First-principles data

When conduction-band electrons in Mg2GaPN4 [Pmn2_1] is calculated with r²SCAN + spin-orbit coupling, the thermoelectric power at 600 K and a carrier density of 1e+18 cm⁻³ is -444 uV/K, the thermoelectric power at 600 K and a carrier density of 1e+19 cm⁻³ is -251 uV/K and the thermoelectric power at 600 K and a carrier density of 1e+20 cm⁻³ is -93 uV/K.
When conduction-band electrons in MgSn2O3 [Pnma] is calculated with HSE06 + spin-orbit coupling, the thermoelectric power at 600 K and a carrier density of 1e+18 cm⁻³ is -542 uV/K, the thermoelectric power at 600 K and a carrier density of 1e+19 cm⁻³ is -346 uV/K, the thermoelectric power at 600 K and a carrier density of 1e+20 cm⁻³ is -174 uV/K and the thermoelectric power at 600 K and a carrier density of 1e+21 cm⁻³ is -81 uV/K.
We ran HSE06 + spin-orbit coupling on p-type conduction in Mg2HfO4 [Fd-3m] and found that its thermoelectric power at 600 K and a carrier density of 1e+18 cm⁻³ is 828 uV/K, its thermoelectric power at 600 K and a carrier density of 1e+19 cm⁻³ is 630 uV/K, its thermoelectric power at 600 K and a carrier density of 1e+20 cm⁻³ is 431 uV/K and its thermoelectric power at 600 K and a carrier density of 1e+21 cm⁻³ is 234 uV/K.
We ran HSE06 + spin-orbit coupling on conduction-band electrons in CaYCuTe2Se [Cmcm] and found that its thermoelectric power at 600 K and a carrier density of 1e+18 cm⁻³ is -512 uV/K, its thermoelectric power at 600 K and a carrier density of 1e+19 cm⁻³ is -315 uV/K and its thermoelectric power at 600 K and a carrier density of 1e+20 cm⁻³ is -138 uV/K.
When conduction-band electrons in calcite-type GaBO3 [R-3c] is calculated with HSE06 + spin-orbit coupling, the thermoelectric power at 600 K and a carrier density of 1e+18 cm⁻³ is -533 uV/K, the thermoelectric power at 600 K and a carrier density of 1e+19 cm⁻³ is -336 uV/K, the thermoelectric power at 600 K and a carrier density of 1e+20 cm⁻³ is -155 uV/K and the thermoelectric power at 600 K and a carrier density of 1e+21 cm⁻³ is -42 uV/K.
We ran HSE06 + spin-orbit coupling on p-type conduction in LiSO3F [C2/m] (remark: The holes are so heavy that they may hop rather than move in bands, which the calculation assumes) and found that its thermoelectric power at 600 K and a carrier density of 1e+18 cm⁻³ is 808 uV/K, its thermoelectric power at 600 K and a carrier density of 1e+19 cm⁻³ is 610 uV/K, its thermoelectric power at 600 K and a carrier density of 1e+20 cm⁻³ is 411 uV/K and its thermoelectric power at 600 K and a carrier density of 1e+21 cm⁻³ is 215 uV/K.
We ran r²SCAN + spin-orbit coupling on holes in InAsO3 [R3m] and found that its thermoelectric power at 600 K and a carrier density of 1e+18 cm⁻³ is 800 uV/K, its thermoelectric power at 600 K and a carrier density of 1e+19 cm⁻³ is 602 uV/K, its thermoelectric power at 600 K and a carrier density of 1e+20 cm⁻³ is 407 uV/K and its thermoelectric power at 600 K and a carrier density of 1e+21 cm⁻³ is 228 uV/K.
We ran r²SCAN + spin-orbit coupling on conduction-band electrons in La2NCl3 [Ibam] and found that its thermoelectric power at 600 K and a carrier density of 1e+18 cm⁻³ is -714 uV/K, its thermoelectric power at 600 K and a carrier density of 1e+19 cm⁻³ is -516 uV/K, its thermoelectric power at 600 K and a carrier density of 1e+20 cm⁻³ is -321 uV/K and its thermoelectric power at 600 K and a carrier density of 1e+21 cm⁻³ is -140 uV/K.
We ran HSE06 + spin-orbit coupling on conduction-band electrons in LiP5 [Pna2_1] and found that its thermoelectric power at 600 K and a carrier density of 1e+18 cm⁻³ is -605 uV/K, its thermoelectric power at 600 K and a carrier density of 1e+19 cm⁻³ is -407 uV/K, its thermoelectric power at 600 K and a carrier density of 1e+20 cm⁻³ is -220 uV/K and its thermoelectric power at 600 K and a carrier density of 1e+21 cm⁻³ is -98 uV/K.
We ran r²SCAN + spin-orbit coupling on holes in Ag2CuPSe4 [I-4] (remark: The undoped crystal's own electrons and holes change the coefficient by 10 μV/K or more up to 10¹⁸ per cm³ at 600 K and up to 10¹⁹ at 900 K, and the second set's often at heavier doping and lower temperature too. Those values, of which some even have their sign reversed, hang on the gap, and on giving electrons and holes the same relaxation time. r2SCAN usually makes a gap too narrow. HSE06 gives these bands a gap of 1.22 eV) and found that its thermoelectric power at 600 K and a carrier density of 1e+18 cm⁻³ is 620 uV/K, its thermoelectric power at 600 K and a carrier density of 1e+19 cm⁻³ is 548 uV/K, its thermoelectric power at 600 K and a carrier density of 1e+20 cm⁻³ is 354 uV/K and its thermoelectric power at 600 K and a carrier density of 1e+21 cm⁻³ is 172 uV/K.
We ran HSE06 + spin-orbit coupling on electrons in CaB2O(OH)6·2H2O [P-1] and found that its thermoelectric power at 600 K and a carrier density of 1e+18 cm⁻³ is -508 uV/K, its thermoelectric power at 600 K and a carrier density of 1e+19 cm⁻³ is -312 uV/K and its thermoelectric power at 600 K and a carrier density of 1e+20 cm⁻³ is -134 uV/K.
When conduction-band electrons in Zn4BeS5 [I-4m2] is calculated with r²SCAN + spin-orbit coupling, the thermoelectric power at 600 K and a carrier density of 1e+18 cm⁻³ is -402 uV/K, the thermoelectric power at 600 K and a carrier density of 1e+19 cm⁻³ is -212 uV/K and the thermoelectric power at 600 K and a carrier density of 1e+20 cm⁻³ is -77 uV/K.
We ran r²SCAN + spin-orbit coupling on p-type conduction in SrHfO3 [Imma] and found that its thermoelectric power at 600 K and a carrier density of 1e+18 cm⁻³ is 840 uV/K, its thermoelectric power at 600 K and a carrier density of 1e+19 cm⁻³ is 642 uV/K, its thermoelectric power at 600 K and a carrier density of 1e+20 cm⁻³ is 444 uV/K and its thermoelectric power at 600 K and a carrier density of 1e+21 cm⁻³ is 252 uV/K.
We ran r²SCAN + spin-orbit coupling on p-type conduction in Cd3ZnSe4 [P-43m] and found that its thermoelectric power at 600 K and a carrier density of 1e+18 cm⁻³ is 622 uV/K, its thermoelectric power at 600 K and a carrier density of 1e+19 cm⁻³ is 425 uV/K, its thermoelectric power at 600 K and a carrier density of 1e+20 cm⁻³ is 236 uV/K and its thermoelectric power at 600 K and a carrier density of 1e+21 cm⁻³ is 99 uV/K.
We ran HSE06 + spin-orbit coupling on p-type conduction in Na3Ca2TaO6 [Fddd] and found that its thermoelectric power at 600 K and a carrier density of 1e+18 cm⁻³ is 830 uV/K, its thermoelectric power at 600 K and a carrier density of 1e+19 cm⁻³ is 632 uV/K, its thermoelectric power at 600 K and a carrier density of 1e+20 cm⁻³ is 433 uV/K and its thermoelectric power at 600 K and a carrier density of 1e+21 cm⁻³ is 237 uV/K.
When conduction-band electrons in Ba2Ge [Pnma] is calculated with r²SCAN + spin-orbit coupling (remark: The undoped crystal's own electrons and holes change the coefficient by 10 μV/K or more up to 10¹⁸ per cm³ at 300 K, up to 10¹⁹ at 600 K and up to 10²⁰ at 900 K, and the second set's often at heavier doping and lower temperature too. Those values hang on the gap, and on giving electrons and holes the same relaxation time. r2SCAN usually makes a gap too narrow. HSE06 gives these bands a gap of 0.33 eV), the thermoelectric power at 600 K and a carrier density of 1e+18 cm⁻³ is -52 uV/K, the thermoelectric power at 600 K and a carrier density of 1e+19 cm⁻³ is -188 uV/K, the thermoelectric power at 600 K and a carrier density of 1e+20 cm⁻³ is -117 uV/K and the thermoelectric power at 600 K and a carrier density of 1e+21 cm⁻³ is -55 uV/K.